## La<sub>4</sub>FeZnO<sub>8</sub> (P1)
PBE+U results
cell volume V: 204.3 Å³
number of atoms in the cell: 14

## MgRu<sub>3</sub> (P-3m1)
r2SCAN results
volume of the conventional unit cell: 116.5 Å³
number of formula units Z: 2

## B<sub>3</sub>AlAsSb<sub>3</sub> (P3m1)
r2SCAN+SOC results
unit cell volume: 155.2 Å³
number of formula units Z: 1

## Na<sub>3</sub>Cd<sub>2</sub>PdO<sub>6</sub> (C2/m)
r2SCAN results
cell volume V (24 atoms): 292.3 Å³

## Ti<sub>2</sub>CoNi<sub>3</sub>Al<sub>6</sub> (I4mm)
MACE-MPA-0 (machine-learned potential) results
unit cell volume (Z = 2): 319.0 Å³

## Nb<sub>9</sub>Cu (R-3m)
r2SCAN results
volume of the conventional unit cell (hexagonal axes): 524.1 Å³
number of formula units Z: 3

## InGa<sub>2</sub>Al<sub>3</sub>P<sub>6</sub> (P31m)
r2SCAN+D3(BJ) results
cell volume: 251.4 Å³
number of atoms in the cell: 12

## ordered Ta<sub>0.5</sub>Nb<sub>0.5</sub>V<sub>5</sub> (C2/m)
HSE06 results
volume of the conventional unit cell: 335.0 Å³
number of atoms in the cell: 24

## TiIrCu (Cmcm)
BEEF-vdW results
volume of the unit cell (Z = 4): 173.2 Å³

## rhombohedral yttrium oxyfluoride (R-3m)
PBEsol results
cell volume V (hexagonal axes, Z = 6): 232.0 Å³
volume per atom: 12.89 Å³

## NaBiO<sub>2</sub> (R-3m)
PBE results
cell volume V (hexagonal axes): 187.1 Å³
number of atoms in the cell: 12

## CuGaCl<sub>4</sub> (P-42c)
rev-vdW-DF2 results
unit cell volume (12 atoms): 290.8 Å³